Calculated properties

r2SCAN+rVV10 gives gallium(II) sulfide (GaS) (C2/m) a √⟨u_a²⟩ of Ga at 298 K of 0.114 Å, an rms displacement of Ga along the b axis at 298 K of 0.098 Å, a r.m.s. amplitude of thermal vibration of Ga along the c-axis at T = 298 K of 0.111 Å, a √⟨u_a²⟩ of S at 298 K of 0.114 Å, an rms displacement of S along the b axis at 298 K of 0.094 Å and a r.m.s. amplitude of thermal vibration of S along the c-axis at T = 298 K of 0.108 Å.

DFT-r2SCAN predicts that ScIn(PO4)2 (I-4m2) has a r.m.s. amplitude of thermal vibration of O along the c-axis at T = 298 K of 0.071 Å and an rms displacement of O perpendicular to c at 298 K of 0.085 Å.

r2SCAN+rVV10 predicts that InSiTe (R-3m) has a r.m.s. amplitude of thermal vibration of In along the c-axis at T = 298 K of 0.126 Å, an rms displacement of In perpendicular to c at 298 K of 0.129 Å, a r.m.s. amplitude of thermal vibration of Si along the c-axis at T = 298 K of 0.118 Å, an rms displacement of Si perpendicular to c at 298 K of 0.105 Å, a r.m.s. amplitude of thermal vibration of Te along the c-axis at T = 298 K of 0.140 Å and an rms displacement of Te perpendicular to c at 298 K of 0.119 Å.

r2SCAN+rVV10 gives Ba2Sr2P2O (I4/mmm) a r.m.s. amplitude of thermal vibration of O along the c-axis at T = 298 K of 0.155 Å and an rms displacement of O perpendicular to c at 298 K of 0.079 Å.

DFT-r2SCAN predicts that η-AuSn4 (Ccce) has a √⟨u_a²⟩ of Au at 298 K of 0.124 Å, an rms displacement of Au along the b axis at 298 K of 0.143 Å, a r.m.s. amplitude of thermal vibration of Au along the c-axis at T = 298 K of 0.121 Å, a √⟨u_a²⟩ of Sn at 298 K of 0.131 Å, an rms displacement of Sn along the b axis at 298 K of 0.137 Å and a r.m.s. amplitude of thermal vibration of Sn along the c-axis at T = 298 K of 0.136 Å.

DFT-r2SCAN gives Ba2SnOF6 (Cc) a √⟨u_a²⟩ of O at 298 K of 0.132 Å, an rms displacement of O along the b axis at 298 K of 0.100 Å, a r.m.s. amplitude of thermal vibration of O along the c-axis at T = 298 K of 0.072 Å, a √⟨u_a²⟩ of F at 298 K of 0.125 Å, an rms displacement of F along the b axis at 298 K of 0.125 Å and a r.m.s. amplitude of thermal vibration of F along the c-axis at T = 298 K of 0.122 Å.

DFT-r2SCAN gives Pb8Zn(BO3)6 (R-3) a r.m.s. amplitude of thermal vibration of O along the c-axis at T = 298 K of 0.151 Å and an rms displacement of O perpendicular to c at 298 K of 0.130 Å.

r2SCAN+U gives InGa2MoO6 (C2/c) a √⟨u_a²⟩ of In at 298 K of 0.080 Å, an rms displacement of In along the b axis at 298 K of 0.061 Å, a r.m.s. amplitude of thermal vibration of In along the c-axis at T = 298 K of 0.059 Å, a √⟨u_a²⟩ of Ga at 298 K of 0.066 Å, an rms displacement of Ga along the b axis at 298 K of 0.069 Å and a r.m.s. amplitude of thermal vibration of Ga along the c-axis at T = 298 K of 0.064 Å.